Calculated properties

Compound; Space group; System; Functional; Remark; Result
Au2Al2SeTe3; P3m1; -; r2SCAN+rVV10; doubtful: it relaxed to a cell whose proportions differ from the given one's by over 8%; lowest zone-centre optic mode frequency (negative when imaginary) 14.38 cm^-1
Bi₃AuNi; P2₁/m; strained +6.75% in shear between [010] and [001]; MACE-MPA-0 (machine-learned potential); -; lowest zone-centre optic mode frequency (negative when imaginary) 29.54 cm^-1
KSe₈; I4/mmm; -; MACE-MPA-0 (machine-learned potential); -; lowest zone-centre optic mode frequency (negative when imaginary) -30.06 cm^-1
Cu₂SrO₄; I4₁/a; -; PET-OMat-S (machine-learned potential); -; "lowest zone-centre optic mode frequency (negative when imaginary) 132.2 cm^-1; average lattice thermal conductivity at 300 K 11.06 W/m·K; in-plane (⊥ c) lattice thermal conductivity at 300 K 10.93 W/m·K; lattice thermal conductivity in the c direction at 300 K 11.34 W/m·K; orientation-averaged phonon thermal conductivity at 300 K for isotopically pure material 11.13 W/m·K"
Ca3YLu2Ni6; Cmmm; -; DFT (PBEsol); -; lowest zone-centre optic mode frequency (negative when imaginary) 59.83 cm^-1
BaLi₂Se₂; P-3m1; lattice fixed to that of Li₂SrSe₂; DFT (PBEsol); -; "lowest zone-centre optic mode frequency (negative when imaginary) 103.6 cm^-1; average electronic part of the relative permittivity 5.361; directionally averaged long-wavelength refractive index 2.315; n_e − n_o -0.003"
Al₂Y₂Sc₃N₇; R-3m; -; PET-OMat-S (machine-learned potential); -; lowest zone-centre optic mode frequency (negative when imaginary) 69.52 cm^-1
W3RuN4; P3m1; -; DFT (PBEsol); -; lowest zone-centre optic mode frequency (negative when imaginary) 49.67 cm^-1